## InAlO3 (R3m)
DFT (PBEsol) results
conventional cell volume (hexagonal axes, 15 atoms): 163.3 Å³
volume per atom: 10.88 Å³

## HfMoO4 (P2_1/c, monoclinic)
r2SCAN+rVV10 results
cell volume: 280.3 Å³
number of atoms in the cell: 24

## KAgTe (P6_3/mmc, hexagonal)
DFT (r2SCAN) results
unit cell volume (Z = 2): 190.6 Å³

## TiRhCuSn (F-43m, cubic)
SCAN results
unit-cell volume: 242.6 Å³
number of atoms in the cell: 16

## brizziite (sodium metaantimonate)
DFT (PBE) results
unit-cell volume (hexagonal axes, 30 atoms): 409.5 Å³

## In2Ga2Sb3As (P3m1, trigonal)
DFT (r2SCAN) results
volume of the conventional unit cell: 243.9 Å³
number of formula units Z: 1
volume per atom: 30.48 Å³

## SrCuScS3 (Cmcm)
DFT (r2SCAN) results
unit cell volume (24 atoms): 481.4 Å³

## K2NiF4-type Rb2MgF4 (I4/mmm)
DFT (r2SCAN) results
unit cell volume: 226.4 Å³
number of formula units Z: 2

## Cu2SiO3(SeO3) (P2_1/c, monoclinic)
HSE06+D3 results
unit cell volume (40 atoms): 482.8 Å³

## Si5C3Ge2 (R3m, rhombohedral)
GFN1-xTB (tight binding) results
remark: doubtful: it relaxed to a cell whose proportions differ from the given one's by over 8%
cell volume V (hexagonal axes): 458.8 Å³
number of formula units Z: 3

## Pb15InTe16 (Im-3m, cubic)
revTPSS results
cell volume V: 2181 Å³
number of formula units Z: 2

## PrMnO4 (P2_1/c, monoclinic)
DFT (r2SCAN) results
conventional cell volume: 320.6 Å³
number of atoms in the cell: 24

## Al5GaP3As3 (P31m, trigonal)
GFN1-xTB (tight binding) results
conventional cell volume: 260.0 Å³
number of formula units Z: 1
volume per atom: 21.67 Å³

## ErHo2Mn4Sn4 (Immm, orthorhombic)
DFT (PBE) results
unit cell volume: 475.9 Å³
number of formula units Z: 2
volume per atom: 21.63 Å³

## phosphoryl nitride (PON) (P1, triclinic)
DFT (r2SCAN) results
unit cell volume (15 atoms): 235.1 Å³

## TaSbS5 (Pm)
DFT (PBEsol) results
remark: doubtful: it relaxed to a cell whose proportions differ from the given one's by over 8%
unit cell volume: 210.0 Å³
number of formula units Z: 1

## V2WCr (F-43m, cubic)
DFT (r2SCAN) results
conventional cell volume: 213.8 Å³
number of formula units Z: 4

## Na2HgSiSe4 (I-42m, tetragonal)
DFT-LDA results
conventional cell volume (16 atoms): 427.4 Å³
volume per atom: 26.71 Å³

## BiRh3Te2 (Cmcm)
r2SCAN+rVV10 results
unit cell volume (24 atoms): 481.0 Å³

## Pb4CdSTe4 (R-3m, rhombohedral)
r2SCAN0+SOC results
unit cell volume (hexagonal axes): 935.7 Å³
number of atoms in the cell: 30

## NaClF6 (R-3)
vdW-DF3-opt1 results
volume of the conventional unit cell (hexagonal axes): 294.9 Å³
number of atoms in the cell: 24

## Cs8Mn2S9 (P1, triclinic)
DFT (r2SCAN) results
unit cell volume: 662.9 Å³
number of formula units Z: 1
volume per atom: 34.89 Å³

## CaLiAs (I4/mmm)
PET-OMAD-S (machine-learned potential) results
unit cell volume (12 atoms): 253.0 Å³
volume per atom: 21.08 Å³

## In3Al2As4Sb (R3m, rhombohedral)
DFT (r2SCAN) results
cell volume V (hexagonal axes): 825.9 Å³
number of formula units Z: 3

## Nb7SeS2 (C2/m, monoclinic)
DFT (r2SCAN) results
unit-cell volume (Z = 4): 732.8 Å³
volume per atom: 18.32 Å³

## Au2HgTe2 (Pmmn)
DFT (PBEsol) results
volume of the unit cell (Z = 2): 248.0 Å³

## ZnIn2SeS3 (Cm, monoclinic)
hybrid DFT (HSE06) results
unit cell volume: 351.3 Å³
number of atoms in the cell: 14
volume per atom: 25.09 Å³

## YFePdAs2 (P3m1, trigonal)
DFT (r2SCAN) results
cell volume: 97.10 Å³
number of formula units Z: 1

## Li2CuRh3S6 (R-3)
hybrid DFT (HSE06) results
unit cell volume (hexagonal axes, Z = 3): 553.9 Å³
volume per atom: 15.39 Å³

## Y2Zn2Te (R-3m, rhombohedral)
DFT (r2SCAN) results
conventional cell volume (hexagonal axes): 363.4 Å³
number of formula units Z: 3

## Cs2HgIBr3 (Immm, orthorhombic)
optB88-vdW results
unit cell volume: 597.3 Å³
number of formula units Z: 2
volume per atom: 42.66 Å³

## MoPt3 (I4/mmm)
DFT (PBEsol) results
unit-cell volume (Z = 2): 119.4 Å³